Computed values

| Formula | Symmetry | Theory | Result |
|---|---|---|---|
| RbInTe2 | I4/mcm, no. 140 | the study of doping limits (r²SCAN, against HSE06's band edges) | n-type doping limit below the conduction-band bottom -0.11 eV |
| MgTa2N4 | Cmcm | the study of doping limits (r²SCAN, against HSE06's band edges) | n-type doping limit below the conduction-band bottom -0.60 eV; p-type doping limit above the valence-band top 1.42 eV |
| Mg4Te3Se | P-4m2, no. 115 | the study of doping limits (r²SCAN+rVV10, against HSE06's band edges) | n-type doping limit below the conduction-band bottom -0.35 eV; p-type doping limit above the valence-band top 0.33 eV; lower doping limit -0.35 eV |
| chalcopyrite copper gallium disulfide | I-42d, no. 122 | the study of doping limits (r²SCAN, against HSE06's band edges) | n-type doping limit below the conduction-band bottom 0.71 eV; p-type doping limit above the valence-band top -0.33 eV |
| Ag2SiO3 | P212121 | the study of doping limits (r²SCAN, against HSE06's band edges) | n-type doping limit below the conduction-band bottom 0.261 eV; p-type doping limit above the valence-band top -0.35 eV |